Calculated properties

With r2SCAN, we obtain for VPd$_{4}$Pt$_{3}$ in Pmmn, No. 59 a total DOS at the Fermi energy calculated with SOC of 1.01 per eV per atom.
With r2SCAN, we obtain for Ni15IrGe4 in P4/mmm a total DOS at the Fermi energy calculated with SOC of 0.76 per eV per atom.
With r2SCAN, we obtain for Hf$_{2}$TiSe$_{4}$ in C2/m, No. 12 a total DOS at the Fermi energy calculated with SOC of 0.38 per eV per atom.
Calculations on Ti3VTe6 in R-3 with r²SCAN+rVV10 yield a total DOS at the Fermi energy calculated with SOC of 0.37 per eV per atom.
Calculations on HfTi2Ru in P4/mmm with r2SCAN yield a total DOS at the Fermi energy calculated with SOC of 0.96 per eV per atom and an E$_{coh}$ (SOC) of 5.72 eV per atom.
Calculations on Li$_{2}$AuSn in F$\bar{4}$3m, No. 216 with r2SCAN yield a total DOS at the Fermi energy calculated with SOC of 0.25 per eV per atom.
Calculations on stumpflite (PtSb) with r2SCAN yield a total DOS at the Fermi energy calculated with SOC of 0.45 per eV per atom.
Calculations on K$_{2}$Zn$_{3}$AcF$_{12}$ in R$\bar{3}$m, No. 166 with r2SCAN yield a total DOS at the Fermi energy calculated with SOC of 0.43 per eV per atom.
Calculations on Sr$_{3}$InAlSn$_{2}$ in Imm2, No. 44 with r2SCAN yield a total DOS at the Fermi energy calculated with SOC of 0.28 per eV per atom.
Calculations on Co4Ni4Pt in I4/mmm with r2SCAN yield a total DOS at the Fermi energy calculated with SOC of 0.80 per eV per atom and an E$_{coh}$ (SOC) of 4.70 eV per atom.
With r2SCAN, we obtain for ScIr5Al4 in P4/mmm a total DOS at the Fermi energy calculated with SOC of 0.34 per eV per atom and an E$_{coh}$ (SOC) of 6.06 eV per atom.
Calculations on HfNb in P4/nmm, No. 129 with r2SCAN yield a total DOS at the Fermi energy calculated with SOC of 1.38 per eV per atom and an E$_{coh}$ (SOC) of 6.14 eV per atom.
With r2SCAN, we obtain for La$_{5}$Pt$_{2}$As in I4/mcm, No. 140 a total DOS at the Fermi energy calculated with SOC of 0.66 per eV per atom.
Calculations on Mg$_{4}$IrAu$_{2}$ in R$\bar{3}$m, No. 166 with r2SCAN yield a total DOS at the Fermi energy calculated with SOC of 0.41 per eV per atom.
With r2SCAN, we obtain for Y2Ni2Sn3 in Cmcm a total DOS at the Fermi energy calculated with SOC of 0.49 per eV per atom.
Calculations on Sn4SbAs2 in I-42m with r²SCAN+rVV10 yield a total DOS at the Fermi energy calculated with SOC of 0.32 per eV per atom.
Calculations on Y$_{2}$BiO$_{2}$ in I4/mmm, No. 139 with r2SCAN yield a total DOS at the Fermi energy calculated with SOC of 0.13 per eV per atom.
With r2SCAN, we obtain for Ca3Ir4Sn4 in I-43m a total DOS at the Fermi energy calculated with SOC of 0.65 per eV per atom.
With r²SCAN+rVV10, we obtain for TbTe in Fm-3m a total DOS at the Fermi energy calculated with SOC of 0.54 per eV per atom.
With r2SCAN, we obtain for BiRh3Te5 in P2/m a total DOS at the Fermi energy calculated with SOC of 0.58 per eV per atom.
With r2SCAN, we obtain for Mg3Pd2Sn in P4/mmm a total DOS at the Fermi energy calculated with SOC of 0.34 per eV per atom.
Calculations on Ca$_{3}$Pt$_{8}$Ag in R3m, No. 160 with r2SCAN yield a total DOS at the Fermi energy calculated with SOC of 0.58 per eV per atom.
With r2SCAN, we obtain for La$_{2}$AlSn in P2$_{1}$/m, No. 11 a total DOS at the Fermi energy calculated with SOC of 0.45 per eV per atom.
Calculations on MgHf$_{3}$Ru$_{4}$ in P4/mmm, No. 123 with r2SCAN yield a total DOS at the Fermi energy calculated with SOC of 0.41 per eV per atom and an E$_{coh}$ (SOC) of 6.18 eV per atom.
Calculations on PaOIBr in R3m, No. 160 with r²SCAN+rVV10 yield a total DOS at the Fermi energy calculated with SOC of 0.08 per eV per atom.
With r2SCAN, we obtain for ZrTi$_{4}$Ir in C2/m, No. 12 a total DOS at the Fermi energy calculated with SOC of 0.89 per eV per atom and an E$_{coh}$ (SOC) of 5.48 eV per atom.
With r2SCAN, we obtain for Ca$_{2}$Au$_{5}$Si$_{3}$ in Cmc2$_{1}$, No. 36 a total DOS at the Fermi energy calculated with SOC of 0.34 per eV per atom.
With r2SCAN, we obtain for Ti$_{2}$Pt$_{9}$Sb in P4/mmm, No. 123 a total DOS at the Fermi energy calculated with SOC of 0.60 per eV per atom.
Calculations on SnNbS$_{2}$ in P6$_{3}$/mmc, No. 194 with r2SCAN yield a total DOS at the Fermi energy calculated with SOC of 0.29 per eV per atom.
With r2SCAN, we obtain for Ba$_{2}$Pt$_{3}$RhO$_{12}$ in R$\bar{3}$m, No. 166 a total DOS at the Fermi energy calculated with SOC of 0.44 per eV per atom.
Calculations on Ru2Zn3Sn2 in Pnma with r2SCAN yield a total DOS at the Fermi energy calculated with SOC of 0.27 per eV per atom.
Calculations on CrIr5 in P-62m with r2SCAN yield a total DOS at the Fermi energy calculated with SOC of 0.90 per eV per atom and an E$_{coh}$ (SOC) of 6.00 eV per atom.